First-principles data

Cs2Ni3S4 [Fmmm] by r²SCAN -> r2SCAN gap without the coupling 1.15 eV
rhombohedral Ti₂GaC [R3m, no. 160] by rev-vdW-DF2 -> density of states within about 0.2 eV of the Fermi level 0.338 states/eV per atom, mean Fermi velocity 4.223 10⁵ m/s
monoclinic Gd(SO₄)(OH) [P2₁/c, no. 14], (001) surface, O termination above H, 2 O and S, from the bulk band edges by r²SCAN -> surface electron affinity 3.61 eV
tetragonal CaAu₅Zn [I4̄m2, no. 119] by r²SCAN -> interband ε2 (0.5 eV) 71, interband ε2 (0.75 eV) 46, interband ε2 (1 eV) 37, interband ε2 (1.25 eV) 36, interband ε2 (1.5 eV) 28, interband ε2 (2 eV) 19
Sr₂Ta₂O₇(010) [Cmcm] on a ZnSe(110) [F4̄3m] substrate by r2SCAN+rVV10 -> work of separation 0.786 J/m², shortest distance across 2.08 Å, interface dipole -1.38 eV
tetragonal SnSiP₂ [I4̄2d, no. 122], on the lattice of ZnSiP2 by PBEsol -> density of states within about 0.2 eV of the Fermi level 0.577 states/eV per atom
TiAl8C7 [R-3m], (0001) surface by r²SCAN (remark: on the second side of (0001), next to Al and C) -> barrier to splitting gaseous H2 in r2SCAN 0.819 eV, energy of H2's fragments side by side in r2SCAN 0.34 eV, transition-state energy for splitting H2 in r2SCAN 0.82 eV
rhombohedral SrMo₆S₈ [R3̄, no. 148] by r²SCAN -> mean Bader basin volume (Sr) 19.0 Å³, mean Bader basin volume (Mo) 13.3 Å³, mean Bader basin volume (S) 24.0 Å³
hexagonal Y₃CuSnS₇ [P6₃, no. 173] by r²SCAN -> electrons per atom (filled shells, Y 4d) 1.7, electrons per atom (filled shells, Cu 3d) 9.7, band centre from the valence band top (filled shells, Cu 3d) -1.71 eV, electrons per atom (filled shells, Sn 5s) 1.2, band centre from the valence band top (filled shells, Sn 5s) -8.69 eV, electrons per atom (filled shells, Sn 5p) 1.9
CsTlSbF5 [Cmcm], 121Sb Mössbauer spectrum by r²SCAN -> isomer shift against InSb (Sb) -4.27 mm/s, quadrupole coupling (Sb) 14.04 mm/s, field gradient Vzz (Sb) -32.0 ×10²¹ V/m², field gradient's asymmetry (Sb) 0.12
Bi10Mo3O24 [C2] by r²SCAN -> energy above hull 0.0 meV/atom, cohesive energy 4.54 eV/atom, density 7.87 g/cm³, formation energy with spin-orbit coupling -1.502 eV/atom
orthorhombic C₂H₆Te₂ [P2₁2₁2₁, no. 19] by LC-ωPBE -> theoretical smallest direct gap 8.331 eV
HgMnI3 [P-1] by r2SCAN+U+rVV10 -> mean electron mass 3.20 electron masses
CrWF6 [R-3] by r2SCAN+U -> energy above hull 0.0 meV/atom, density 5.62 g/cm³
cubic Mg₃Cr₂Si₃O₁₂ [Ia3̄d, no. 230] by r2SCAN+U and HSE06 -> strongest infrared line 841 cm-1, strongest infrared line's intensity 4403 km/mol, total infrared intensity 15945 km/mol, highest polar longitudinal frequency 1030 cm-1
orthorhombic Sr₂MnGaSe₅ [Cmc2₁, no. 36] by r2SCAN+rVV10 -> density 5.14 g/cm³